We ran PBEsol on AlS (Pnnm, no. 58) and found that its unit cell volume (Z = 4) is 181.0 Å³ and its volume per atom is 22.62 Å³.
When AgAu<sub>2</sub>Pd<sub>2</sub>La (Imm2, no. 44) is calculated with PBEsol, the unit cell volume is 225.4 Å³ and the number of formula units Z is 2.
We ran RPBE on Al6AsP5 (P31m) and found that its unit cell volume (Z = 1) is 260.7 Å³.
When ScCuBe<sub>2</sub>Te<sub>4</sub> (C2, no. 5) is calculated with HSE06, the unit cell volume (16 atoms) is 421.9 Å³.
We ran HSE06 on SrCa3O4 (Pm-3m) and found that its unit cell volume is 117.7 Å³ and its number of atoms in the cell is 8.
We ran PBEsol on CuKCl<sub>2</sub> (R-3m, no. 166) and found that its unit cell volume (hexagonal axes, Z = 3) is 423.2 Å³.
When Ga<sub>2</sub>Cu<sub>6</sub>N (Fm-3m, no. 225) is calculated with HSE06, the unit cell volume is 447.1 Å³, the number of formula units Z is 4 and the volume per atom is 12.42 Å³.
We ran PBEsol+D3(BJ) on NaCP (Cc, no. 9) and found that its unit cell volume (12 atoms) is 228.4 Å³.
When VHf<sub>4</sub>C<sub>5</sub> (R-3m, no. 166) is calculated with PBE, the unit cell volume (hexagonal axes, 30 atoms) is 354.7 Å³.
When Ni<sub>2</sub>AgIO<sub>6</sub> (R3, no. 146) is calculated with r2SCAN (remark: not the ground state), the unit cell volume (hexagonal axes, 30 atoms) is 345.5 Å³.
When Sr2FeCuP2 (P-6m2) is calculated with PBEsol (remark: not the ground state), the unit cell volume (6 atoms) is 120.1 Å³.
When 1T-SnSSe is calculated with r²SCAN+rVV10, the unit cell volume (3 atoms) is 74.04 Å³.
We ran rev-vdW-DF2 on B2NP (P-6m2) and found that its unit cell volume (Z = 1) is 49.08 Å³.
When LiPF<sub>6</sub> (R-3, no. 148) is calculated with r2SCAN, the unit cell volume (hexagonal axes, 24 atoms) is 256.1 Å³.
When PdSr<sub>2</sub>C<sub>3</sub> (P3m1, no. 156) is calculated with r2SCAN, the unit cell volume is 253.2 Å³ and the number of formula units Z is 2.
We ran r2SCAN on Co<sub>3</sub>GeSi<sub>5</sub> (P-3m1, no. 164) and found that its unit cell volume is 230.8 Å³ and its number of formula units Z is 2.